Calculated properties

Q: What does SevenNet-l3i5 (machine-learned potential) give for SbSeO (I4/mmm, tetragonal)?
A: The volume of the conventional unit cell (12 atoms) is 235.5 Å³ and the volume per atom is 19.63 Å³.

Task: estimate the MACE-MPA-0 (machine-learned potential) result for CdZnSi2O6 (R3).
Answer: volume of the conventional unit cell (hexagonal axes, 30 atoms) 321.5 Å³ and volume per atom 10.72 Å³

Task: estimate the PET-OMat-S (machine-learned potential) result for Ti4NiPd (P4/mmm).
Answer: volume of the conventional unit cell 92.48 Å³ and number of formula units Z 1

Task: estimate the BEEF-vdW result for Ta₃NbAs₄S₄ (Pm, monoclinic).
Answer: volume of the conventional unit cell 219.6 Å³, number of formula units Z 1 and volume per atom 18.30 Å³

Task: estimate the HSEsol result for GdBiFe₂O₆ (Pmn2₁, orthorhombic).
Answer: volume of the conventional unit cell (Z = 2) 228.2 Å³

Task: estimate the PBEsol result for Au4AgSn3 (Pmm2).
Answer: volume of the conventional unit cell 173.6 Å³ and number of atoms in the cell 8

Q: What does PBEsol give for RbHf3TiN5 (R3m)?
A: The volume of the conventional unit cell (hexagonal axes) is 376.8 Å³ and the number of formula units Z is 3.

Q: What does r²SCAN+U give for Li₈Pb₂Mn₂O₁₁ (P1, triclinic)?
A: The volume of the conventional unit cell (Z = 1) is 235.3 Å³.

Q: What does HSE06 give for K₂Ba₂Hg₂BiSb (P4̄m2, tetragonal)?
A: The volume of the conventional unit cell (Z = 1) is 295.7 Å³.

Task: estimate the HSE06 result for Ga₂NbO₅ (Cc, monoclinic).
Answer: volume of the conventional unit cell (Z = 8) 753.9 Å³

Q: What does HSE12s give for Rh3PtAl4 (Pmmm)?
A: The volume of the conventional unit cell is 106.5 Å³ and the number of formula units Z is 1.

Q: What does PBE+D3(BJ) give for BiSbSe₂Te (R3m, rhombohedral)?
A: The volume of the conventional unit cell (hexagonal axes, Z = 3) is 433.3 Å³ and the volume per atom is 28.89 Å³.

Task: estimate the r2SCAN result for Hf₅Ir₃ (P6₁22, hexagonal).
Answer: volume of the conventional unit cell (Z = 6) 910.1 Å³

Q: What does r2SCAN give for CsAgCl₂ (P4/nmm, tetragonal)?
A: The volume of the conventional unit cell (Z = 2) is 253.2 Å³.

Task: estimate the PBEsol result for Ti₄CN (Imma, orthorhombic).
Answer: volume of the conventional unit cell (Z = 4) 301.2 Å³

Q: What does PBEsol give for SrAgBi (P6̄m2, hexagonal)?
A: The volume of the conventional unit cell is 90.06 Å³ and the number of atoms in the cell is 3.

Q: What does HSE06 give for Hf4NiP (P4/mcc)?
A: The volume of the conventional unit cell is 215.1 Å³ and the number of atoms in the cell is 12.

Task: estimate the AM05 result for Sn₂HfTiO₆ (Fm3̄m, cubic).
Answer: volume of the conventional unit cell 510.2 Å³ and number of atoms in the cell 40

Q: What does r2SCAN give for Cu₄Au₄Sn (I4/m, tetragonal)?
A: The volume of the conventional unit cell is 284.2 Å³ and the number of formula units Z is 2.

Task: estimate the rigid-ion Morse (force field) result for MgCo₂O₃ (Cmc2₁, orthorhombic).
Answer: volume of the conventional unit cell 288.2 Å³ and number of atoms in the cell 24

Q: What does r2SCAN give for MnMoN2 (R3m)?
A: The volume of the conventional unit cell (hexagonal axes, 12 atoms) is 120.1 Å³ and the volume per atom is 10.01 Å³.

Task: estimate the r2SCAN result for Sr₃La₂As₄ (Cmcm, orthorhombic).
Answer: volume of the conventional unit cell (Z = 4) 1165 Å³

Q: What does r²SCAN+SOC give for Nb₆VAl (Cmmm, orthorhombic)?
A: The volume of the conventional unit cell is 274.7 Å³ and the number of atoms in the cell is 16.

Task: estimate the r2SCAN result for oP10-CrB₄.
Answer: volume of the conventional unit cell 72.91 Å³ and number of atoms in the cell 10